Simulation summary

- Zn2Cd3SSe4 (Imm2), -0.75% biaxial strain in the (001) plane: Stillinger-Weber (force field) lowest zone-centre optic mode frequency (negative when imaginary) 65.14 cm^-1
- tetragonal Ga5P4As (I-4, no. 82): PET-OMat-S (machine-learned potential) lowest zone-centre optic mode frequency (negative when imaginary) 102.5 cm^-1, average lattice thermal conductivity at 300 K 40.24 W m⁻¹ K⁻¹, lattice thermal conductivity perpendicular to the c axis at 300 K 40.21 W m⁻¹ K⁻¹, lattice thermal conductivity κ_L along c at 300 K 40.31 W m⁻¹ K⁻¹, Tr(κ_L)/3 at 300 K with zero isotopic mass variance 41.85 W m⁻¹ K⁻¹
- α-Bi2O3 (P21/c), +1.6% biaxial strain in the (001) plane, other dimensions held: PBEsol lowest zone-centre optic mode frequency (negative when imaginary) 39.00 cm^-1, average ε_∞ 6.684, directionally averaged long-wavelength refractive index 2.585; vs lab value: unstrained Bi2O3 (P21/c): refractive index = 2.45 (at 589 nm)
- trigonal Pd2Zn3 (P-3m1, no. 164): PBEsol lowest zone-centre optic mode frequency (negative when imaginary) 100.8 cm^-1
- hexagonal ScTiPt (P-62m, no. 189): PET-OMat-S (machine-learned potential) lowest zone-centre optic mode frequency (negative when imaginary) 68.57 cm^-1
- cubic CTe2 (Pa-3, no. 205): r²SCAN+D3(BJ) lowest zone-centre optic mode frequency (negative when imaginary) 17.87 cm^-1
- delafossite LaCuO2 (R-3m, no. 166), +2.4% biaxial strain in the (0001) plane, other dimensions held: PBEsol lowest zone-centre optic mode frequency (negative when imaginary) 108.1 cm^-1
- hexagonal Ca3BBiO3 (P63/mmc, no. 194): MACE-MPA-0+D3(BJ) (machine-learned potential) lowest zone-centre optic mode frequency (negative when imaginary) 55.72 cm^-1
- monoclinic BaAuBSe3 (C2/m, no. 12), at 6 GPa: MACE-MPA-0 (machine-learned potential) lowest zone-centre optic mode frequency (negative when imaginary) 31.87 cm^-1
- cubic LiZrCu4 (F-43m, no. 216): r2SCAN lowest zone-centre optic mode frequency (negative when imaginary) 116.8 cm^-1
- rhombohedral Ga4C3 (R-3m, no. 166), -0.8% biaxial strain in the (0001) plane: PBEsol lowest zone-centre optic mode frequency (negative when imaginary) 95.98 cm^-1
- BaCuP (P-6m2): LDA lowest zone-centre optic mode frequency (negative when imaginary) 114.1 cm^-1